Simulation summary

compound, space group, case, theory, remark, result
CrFeYO5, P21/c, -, r2SCAN+U, -, Vzz(Y) -5.42 ×10²¹ V/m²; η of the EFG at Y 0.65; Vzz(Fe) 5.15 ×10²¹ V/m²; η of the EFG at Fe 0.49; Vzz(Cr) -7.52 ×10²¹ V/m²; η of the EFG at Cr 0.21
Y2Ge5 (112), Pmmn, -, "PET-MAD, on structures that it relaxed and DFT didn't", "on (112), O next to Y, H to Ge and Y", "dissociation barrier of adsorbed H2O (MLIP, on MLIP-relaxed structures) 0.45 eV; MLIP transition-state energy for H2O dissociation on MLIP-relaxed structures -0.62 eV"
ScCuCs2Cl6, Fm-3m, -, HSE06, -, calculated Eg^dir 3.81 eV; calculated Eg^SOC 3.71 eV
In3AuPt12, P4/mmm, -, r2SCAN, -, electron occupation of the 5d subshell per platinum atom 9.0; barycentre of the filled part of the Pt 5d band referenced to the Fermi energy -3.12 eV; electron occupation of the 5d subshell per gold atom 9.6; barycentre of the filled part of the Au 5d band referenced to the Fermi energy -4.42 eV; electron occupation of the 5s subshell per indium atom 1.1; barycentre of the filled part of the In 5s band referenced to the Fermi energy -6.70 eV
RhSbO4, P21/c, at 300 K, r2SCAN, -, lattice thermal conductivity (kL) 23 W/(m K); κL (isotopically pure) 23 W/(m K); phonon thermal conductivity for a grain size of 100 nm 15 W/(m K); lattice thermal diffusivity αL 8.6 mm²/s; CV 2.66 MJ/(m³ K); heat-capacity-weighted anharmonic phonon linewidth as a percentage of frequency 0.78
HfSc7, Fm-3m, -, r2SCAN, -, atomic volume 24.6 Å³ per atom
C40H26Br2, C2, -, r2SCAN+rVV10, -, electron effective mass along b 2.2 m₀; electron mass parallel to the a-axis 8.8 m₀
AlTi2C MAX phase, -, -, r2SCAN, -, Tc (μ* = 0.10) 0.00 K; Tc (μ* = 0.16) 0.00 K
ZrSc2N3, I4/mmm, -, r2SCAN, -, atomic volume 11.6 Å³ per atom
IrRuMgGe (110), F-43m, 8.5 Å film, r2SCAN, -, γ_surf 1.81 J/m^2
P2Te2O9, Cc, "Te vacancy, site 4a at 0.03 0.47 0.06", r2SCAN with HSE06 band edges, further charges may be stable, acceptor ionization energy (0/-1) 1.40 eV; transition level ε(0/-1) measured down from the CBM 3.67 eV; transition level ε(-1/-2) measured from the VBM 1.53 eV; transition level ε(-1/-2) measured down from the CBM 3.54 eV; transition level ε(-2/-4) measured from the VBM 2.50 eV; transition level ε(-2/-4) measured down from the CBM 2.57 eV
BaScSe2F, P4/mmm, holes, HSE06 + SOC, -, maximum PF/τ at 300 K 6.8 ×10¹⁰ W/(m K² s); maximum PF/τ at 600 K 26 ×10¹⁰ W/(m K² s); maximum PF/τ at 900 K 50 ×10¹⁰ W/(m K² s)